Computed values

According to HSE06, MoW₅Si₂ (P4̄m2) has a unit cell volume of 117.4 Å³ and a number of formula units Z of 1. According to PBEsol, Ca₄S₃Se (P4/mmm) has a unit cell volume of 184.7 Å³ and a number of formula units Z of 1. According to r2SCAN, Mg4Pd2Au3 (C2/m) has a unit cell volume of 299.3 Å³, a number of atoms in the cell of 18 and a volume per atom of 16.63 Å³. At the r2SCAN+U level, Cu₃ZnBeO₅ (Cm) shows a unit cell volume of 199.4 Å³ and a number of formula units Z of 2.